Computed values

Crystal & Symmetry & Method & Result \\
\hline
Mo$_2$RhCo & P4/mmm, No. 123 & MACE-MPA-0 (machine-learned potential) & unit cell volume (4 atoms) 56.00 Å³; volume per atom 14.00 Å³ \\
SrMg$_3$In$_2$ & P6/mmm, No. 191 & r2SCAN+rVV10 & conventional cell volume 161.6 Å³; number of formula units Z 1; volume per atom 26.94 Å³ \\
PtCoSi & F-43m & HSEsol & volume of the conventional unit cell (12 atoms) 157.8 Å³ \\
YAgSeTe & R$\bar{3}$m, No. 166 & HSE06 & volume of the unit cell (hexagonal axes, Z = 6) 654.7 Å³ \\
HfZrSe4I4 & P1 & PET-OMat-S+D3(BJ) (machine-learned potential) & unit cell volume 307.0 Å³; number of formula units Z 1 \\
AlBiO$_3$ & C2/m, No. 12 & r2SCAN & conventional cell volume 243.4 Å³; number of atoms in the cell 20 \\
Ga$_2$BP$_3$ & P3m1, No. 156 & MACE-MPA-0 (machine-learned potential) & unit-cell volume 106.1 Å³; number of formula units Z 1 \\
NbMo3 & P42/mmc & optB88-vdW & unit-cell volume (8 atoms) 132.5 Å³ \\
Y$_3$Au$_2$Zn & P4/mmm, No. 123 & PBEsol & unit cell volume 132.9 Å³; number of formula units Z 1 \\
MgZr$_4$Cu & P4/mmm, No. 123 & EAM (force field) & unit cell volume (Z = 1) 122.7 Å³ \\
Ca2SrO3 & P-3m1 & r2SCAN & unit cell volume 89.92 Å³; number of formula units Z 1 \\
Rb$_2$CdFCl$_3$ & Immm, No. 71 & r2SCAN+D3(BJ)-ATM & unit cell volume 380.5 Å³; number of formula units Z 2; volume per atom 27.18 Å³ \\
sodium hexafluoroplumbate(IV) (Na$_2$PbF$_6$) & P$\bar{3}$1m, No. 162 & r2SCAN+rVV10 & unit cell volume (9 atoms) 125.5 Å³ \\
silver nickel oxide (AgNiO$_2$) & C2/c, No. 15 & r2SCAN & volume of the conventional unit cell 182.2 Å³; number of atoms in the cell 16 \\
Ca$_2$Pt$_6$B$_3$ & P$\bar{6}$m2, No. 187 & r2SCAN & unit cell volume (11 atoms) 163.0 Å³ \\
CuMg2O3 & C2/m & r2SCAN & cell volume 112.7 Å³; number of atoms in the cell 12 \\
AuCuSn & I4/mmm, No. 139 & PBEsol & unit cell volume (12 atoms) 212.8 Å³; volume per atom 17.73 Å³ \\
EuPdZn & Pnma, No. 62 & PBE+U & unit cell volume 266.8 Å³; number of atoms in the cell 12 \\
Pr$_2$CoTiO$_6$ & P2$_1$/c, No. 14 & r2SCAN+U & cell volume V 244.6 Å³; number of formula units Z 2; volume per atom 12.23 Å³ \\
platinum diarsenide (PtAs$_2$) & C2/c, No. 15 & LAK & volume of the unit cell 255.5 Å³; number of atoms in the cell 12 \\
HgIn2PbCl4 & C2/m & PBE0+SOC & conventional cell volume (Z = 2) 510.5 Å³ \\
Na$_2$MgSiO$_4$ & C222$_1$, No. 20 & r2SCAN & conventional cell volume 407.5 Å³; number of atoms in the cell 32 \\
HfZrTi2O8 & Pmm2 & MACE-MPA-0 (machine-learned potential) & volume of the unit cell 123.6 Å³; number of formula units Z 1 \\
ordered ZnS$_{0.25}$Se$_{0.75}$ & P$\bar{6}$m2, No. 187 & PET-OMat-S (machine-learned potential) & unit cell volume 193.2 Å³; number of atoms in the cell 8 \\
Al2B2Sb3P & Fmm2 & MACE-MPA-0 (machine-learned potential) & cell volume V (32 atoms) 679.8 Å³ \\
TiGe$_2$O$_6$ & Pnnm, No. 58 & r2SCAN & conventional cell volume 174.4 Å³; number of atoms in the cell 18 \\
Rb2NiP2O7 & Cm & PBE+U & cell volume V (24 atoms) 352.1 Å³; volume per atom 14.67 Å³ \\
TaRuRhCo & Pmmm, No. 47 & PET-OMat-S (machine-learned potential) & unit-cell volume 55.63 Å³; number of formula units Z 1 \\
WMo3C4 & Pmm2 & HSE06 & unit cell volume (8 atoms) 81.33 Å³; volume per atom 10.17 Å³ \\
VPd$_3$ & R$\bar{3}$m, No. 166 & r2SCAN & volume of the conventional unit cell (hexagonal axes, 12 atoms) 175.1 Å³ \\
Na$_2$ZnSnS$_4$ & I$\bar{4}$2m, No. 121 & r2SCAN & volume of the unit cell (16 atoms) 396.5 Å³ \\
CaCN2 & R-3m & r2SCAN & unit cell volume (hexagonal axes) 174.8 Å³; number of formula units Z 3 \\